DFT results

Pb4GeTe5 (space group I4/mmm) was studied in DSH, where its theoretical band gap equals 0.93 eV. GeO4W (space group C2/m) was studied in r2SCAN, where its density equals 8.70 g cm⁻³ and its cohesive energy equals 5.81 eV per atom. KLi2Ga2Ge2 (space group R-3m) was studied in r2SCAN, where its Ga-4s N(E_F) per eV per Ga atom equals 0.013, its Ga-4p N(E_F) per eV per Ga atom equals 0.17, its Ge-4s N(E_F) per eV per Ge atom equals 0.017 and its Ge-4p N(E_F) per eV per Ge atom equals 0.36. Within LAK, CsCl-type rhodium aluminide is found to have a N(E) within ~0.2 eV of E_F of 0.256 states/eV per atom and an average Fermi velocity of 5.820 10⁵ m/s. Within r2SCAN+rVV10, In2S2Se2Sr (space group Cccm) is found to have a bulk-to-shear modulus ratio of 1.72, a longitudinal wave velocity of 3.73 km/s, a shear wave velocity of 2.13 km/s, a mean sound velocity v_m of 2.37 km/s, a Debye temperature θ_D of 234 K and a glass limit of κ_lat of 0.49 W/mK. Within HSE06+SOC, the interface of Al0.625Ga0.375As0.25P0.75 with gallium phosphide on GaP(110) is found to have a band offset CBM(second layer) − CBM(first layer) of 0.406 eV, a band offset VBM(first layer) − VBM(second layer) of -0.113 eV, a theoretical bandgap of the first layer of 1.925 eV and a theoretical bandgap of the second layer of 2.218 eV. AuCu5Sc6 (space group Cmmm) was studied in r2SCAN, where its interband ε_2 at 3 eV equals 7.9 and its interband ε_2 at 5 eV equals 9.1. Within r2SCAN, Au2Mn3Pd3 (space group Cmmm) is found to have a rigidity modulus of 58.1 GPa, an elastic modulus of 154 GPa, a Poisson ratio of 0.32, a density of 11.8 g cm⁻³, a bulk modulus B of 143 GPa and an A^U of 0.68. Within r2SCAN, AlAsO4 (aluminum orthoarsenate) (space group I-4) is found to have a maximum polar LO phonon wavenumber of 1036 cm^-1. Rb6MgBr8 (space group Fm-3m) was studied in r2SCAN+rVV10, where its CBM effective mass equals 0.44 m₀. Al6CuPt (space group P4/mmm) was studied in HSE06, where its theoretical band gap equals 0.00 eV. Ca5MgCu4 (space group C2/m) was studied in r2SCAN, where its bare plasma frequency ω_pl equals 3.88 eV, its RMS Fermi velocity equals 5.04 ×10⁵ m/s, its interconnect figure of merit ρλ equals 17.6 ×10⁻¹⁶ Ω m², its ħω_p,min equals 3.28 eV, its largest principal plasma frequency equals 4.42 eV and its ρλ along the most favorable axis equals 14.1 ×10⁻¹⁶ Ω m². Within r2SCAN+U and HSE06, MnV2O6 (space group C2/c) is found to have a high-frequency relative permittivity of 4.11, an ε_ion of 4.59, an index of refraction (n) of 2.03, a birefringence of 0.045, a normal-incidence reflectivity from ε_∞ of 0.115 and an electronic polarisability of 15.4 Å³ per formula unit. Within r2SCAN, Al2FeNi (space group P4/mmm) is found to have a ⟨μ_spin(Fe)⟩ including induced moments of 1.38 Bohr magnetons. Within r2SCAN+U+rVV10, Br4Fe3O4Sb2 (space group Cmce) is found to have an average Bader charge of Fe of 1.36 e, an average Bader charge of Sb of 1.93 e, an average Bader charge of O of -1.32 e and an average Bader charge of Br of -0.67 e. Within r2SCAN, BaCuS3Sc (space group Cmcm) (evaluated at temperature T = 300 K) is found to have a lattice contribution to the thermal conductivity parallel to a of 4.3 W/mK, a b-axis lattice thermal conductivity of 2.4 W/mK and a lattice thermal conductivity along the c axis of 2.8 W/mK. CTb2Te (space group P63/mmc) was studied in r2SCAN, where its ΔE_f equals -1.09 eV per atom. Within r2SCAN+rVV10 with HSE06 band edges, the Vac_As defect in ordered InAs0.5P0.5 (space group I-42d) (remark: further charges may be stable) is found to have a ZPL for capture of a valence-band hole (initial charge state -1) of 0.68 eV, a Franck-Condon shift d_FC for capture of a hole by a center of charge -1 of 0.23 eV, an average phonon energy for hole capture in charge state -1 of 14 meV, a HR factor S, lower limit (h⁺ capture, charge state -1) of 16.9, a classical NMP hole-capture barrier (initial charge state -1) of 0.22 eV and a peak emission energy E_em for hole capture at charge -1 (if radiative) of 0.45 eV. Within r2SCAN with HSE06 band edges, the Vac_N defect in Mg3BN3 (magnesium boronitride) (space group P4/mmm) (Wyckoff 1c, x = 0.5, y = 0.5, z = 0) (remark: further charges may be stable) is found to have a ZPL for capture of a valence-band hole (initial charge state +1) of 0.87 eV, a Franck-Condon shift d_FC for capture of a hole by a center of charge +1 of 0.62 eV, an average phonon energy for hole capture in charge state +1 of 55 meV, a HR factor S, lower limit (h⁺ capture, charge state +1) of 11.1 and a classical NMP hole-capture barrier (initial charge state +1) of 0.03 eV. Within r2SCAN, Mn6Ta5Ti (space group Cmmm) is found to have a Ti-3d N(E_F) per eV per Ti atom of 0.15, a Ta-5d N(E_F) per eV per Ta atom of 0.13 and a Mn-3d N(E_F) per eV per Mn atom of 0.51. Within r2SCAN, the (001) face of ClGdMoO4 (space group C2/m) (terminated by Cl over Gd, 2 O, O and Mo) is found to have an outward relaxation of surface Cl atoms relative to the slab center of -0.63 angstrom. Within r2SCAN shifted to the HSE06 gap+SOC, At6Rb2Zr (space group Fm-3m) is found to have a RI (long-wavelength limit) of 2.45, a high-frequency relative permittivity of 5.98, a 589 nm refractive index of 2.73, a direct absorption edge (α = 1 μm⁻¹) of 1.58 eV, a theoretical excess of the optical onset over the energy gap of 0.00 eV and a direct absorption edge (α = 10 μm⁻¹) of 1.80 eV. Within r2SCAN, CoGe2La (space group Cmmm) is found to have a magnetization M of 0.00 μ_B/atom. Within r2SCAN+rVV10 with HSE06 band edges, the Al_Zn defect in In2SeTe3Zn (space group P1) (at the defect's most favorable μ limit) (remark: further charges may be stable) is found to have a formation energy ΔE_f with the Fermi level at the center of the bandgap of 0.46 eV. double perovskite neodymium magnesium titanate was studied in r2SCAN, where its largest principal value of the r2SCAN BTE lattice thermal conductivity tensor at 300 K equals 6.28 W/mK. Ca2AuZn3 (space group Cm) was studied in r2SCAN, where its rigidity modulus equals 22.5 GPa, its elastic modulus equals 59.7 GPa, its Poisson ratio equals 0.33, its density equals 6.27 g cm⁻³, its bulk modulus B equals 57.0 GPa and its A^U equals 0.61. LaMgNiSn2 (space group P4/nmm) was studied in r2SCAN, where its V_zz(La) equals 6.71 ×10²¹ V/m², its electric field gradient asymmetry η at the lanthanum nucleus equals 0.00, its La quadrupolar coupling magnitude equals 33.4 MHz, its highest nuclear quadrupole resonance frequency of lanthanum equals 7.16 MHz, its V_zz(Mg) equals -0.60 ×10²¹ V/m² and its electric field gradient asymmetry η at the magnesium nucleus equals 0.00. Within r2SCAN, Co3Lu2Ni (space group P4332) is found to have a magnetization M of 0.59 μ_B/atom. Within HSE06+SOC, HgTe (mercury(II) telluride) (space group P3221) is found to have an intrinsic Seebeck coefficient at 600 K with DOS scattering of -714 uV/K and an intrinsic Seebeck coefficient at 900 K with DOS scattering of -463 uV/K. Within r2SCAN, CdHg3MgTe5 (space group R3m) is found to have an average volume per atom of 35.1 Å^3/atom. ZnAs2 (zinc diarsenide) (space group C2/c) was studied in r2SCAN, where its K_0 equals 65 GPa. In experiments on ZnAs2 (P21/c), the bulk modulus is 56 GPa. Holes in LiTaO3 (space group P-1) was studied in r2SCAN+SOC, where its thermopower S with 1e+18 carriers/cm³ at 600 K equals 790 uV/K, its thermopower S with 1e+19 carriers/cm³ at 600 K equals 591 uV/K, its thermopower S with 1e+20 carriers/cm³ at 600 K equals 393 uV/K and its thermopower S with 1e+21 carriers/cm³ at 600 K equals 200 uV/K.